Calculated properties

ZrAs2Te (space group Pm, no. 6) | r2SCAN+rVV10 | electrostatic potential step across the monolayer 0.39 eV | monolayer thickness t (top to bottom atomic plane) 3.65 Å | layer strain upon isolation from the bulk 0.0 % | center-to-center distance between adjacent layers in the bulk 7.19 Å | minimum interlayer atom–atom distance 4.02 Å